Ir12 Si7 Y2 [No. 147] was studied in r²SCAN, where its bulk resistivity times mean free path along the axis where the product is largest equals 53.5 ×10⁻¹⁶ Ω m².
Within r2SCAN+rVV10, a-Al-La-Ca-O (cation ratio Al:La:Ca = 60:24:16) (remark: a learned potential made the glass; this method failed its lab check; its conductivities tend to be low) is found to have a harmonic Allen-Feldman heat conductivity at room temperature of 0.885 W m-1 K-1 and a thermal diffusivity (300 K) of 0.407 mm²/s.
Within r²SCAN, Ag12 Se1 Te6 [No. 148] is found to have a density of states at the Fermi level with spin-orbit coupling of 0.42 per eV per atom.
Within r²SCAN, MnNb2S6 [C2/m] (remark: With all its spins parallel, the crystal lies 34 meV per spin above this order in r2SCAN+rVV10, which is far less than in the model. So its spins don't follow the model, and none of these values can be relied on) is found to have an average manganese spin moment with its induced spin polarisation included of 2.97 μ_B.
In1 Na1 P2 S3 Se3 [No. 1] was studied in rVV10 (remark: without LO-TO splitting), where its top zone-centre optical mode equals 521 1/cm.
As4 Fe4 Hf1 Zr2 [No. 6] was studied in r²SCAN, where its Fermi-level density of states equals 0.28 per eV per atom.
Ba1 Np1 O4 [No. 57] was studied in r2SCAN+rVV10, where its compression modulus equals 105 GPa.
amorphous germanium-tellurium-selenium (42 at.% Ge, 35 at.% Te and 23 at.% Se) was studied in r2SCAN+rVV10 (remark: a learned potential made the glass), where its density equals 5.101 g cm⁻³, its Young's modulus E equals 23.735 GPa, its CN_avg equals 2.843, its average bond length equals 2.586 Å and its formation energy equals -0.033 eV atom⁻¹.
Within r2SCAN with spin–orbit coupling, Ir1 Si3 Sm1 [No. 107] (remark: The undoped crystal's own electrons and holes change the coefficient by 10 μV/K or more up to 10²¹ per cm³ at 300 K, up to 10²¹ at 600 K and up to 10²¹ at 900 K, and the second set's often at heavier doping and lower temperature too. Those values hang on the overlap, and on giving electrons and holes the same relaxation time. In the DFT code and without spin-orbit coupling, HSE06 gives these bands no gap) is found to have a ratio of a-axis electrical conductivity to relaxation time at room temperature without doping of 330 ×10¹⁸ per Ω m s, a ratio of a-axis electrical conductivity to relaxation time at 600 K without doping of 340 ×10¹⁸ per Ω m s, a ratio of a-axis electrical conductivity to relaxation time at 900 K without doping of 340 ×10¹⁸ per Ω m s, a σcc/τ at zero doping and T = 300 K of 310 ×10¹⁸ per Ω m s, a σcc/τ at zero doping and T = 600 K of 310 ×10¹⁸ per Ω m s and a σcc/τ at zero doping and T = 900 K of 320 ×10¹⁸ per Ω m s.
Within r2SCAN+rVV10, Cl2 Pd1 Se8 [No. 61] is found to have a formation energy from the elements of -0.23 eV atom⁻¹.
Ge1 Mn8 [No. 139] ((001) biaxial strain, ε = +1.6%) was studied in MS-PBEl, where its density of states N(E) averaged over approximately EF ± 0.2 eV equals 1.009 states/eV per atom.
Sr2Ag4SbAs3 [P-4m2] was studied in r²SCAN, where its bulk resistivity times mean free path along the axis where the product is largest equals 207 ×10⁻¹⁶ Ω m².
rock-salt yttrium(III) nitride (+1.2% shear deformation between [001] and [110]) was studied in MACE-MPA-0 (machine-learned potential), where its lowest zone-center optical phonon frequency (negative if imaginary) equals 196.6 1/cm.
Holes in BaSrCu2S2F2 [P4mm] was studied in r2SCAN with spin–orbit coupling, where its max. power factor/τ (T = 300 K) equals 15 ×10¹⁰ W/(m K² s), its max. power factor/τ (T = 600 K) equals 26 ×10¹⁰ W/(m K² s) and its max. power factor/τ (T = 900 K) equals 34 ×10¹⁰ W/(m K² s).
Within r²SCAN, As1 Ca1 Ni1 [No. 187] (remark: metallic, and in good metals electrons carry most of the heat) is found to have a ratio of bulk to shear moduli (K/G) of 1.94, a P-wave velocity VP of 5.27 km/s, a transverse elastic wave velocity vt of 2.91 km/s, a mean sound speed of 3.25 km/s, a θD of 360 K and a minimum lattice thermal conductivity of 0.86 W m-1 K-1.
Within r²SCAN, Ir12 P7 Y2 [No. 147] is found to have an Y 4d projected DOS at the Fermi level (states/eV per Y atom) of 0.32, an Ir 5d projected DOS at the Fermi level (states/eV per Ir atom) of 0.57 and a P 3p projected DOS at the Fermi level (states/eV per P atom) of 0.16.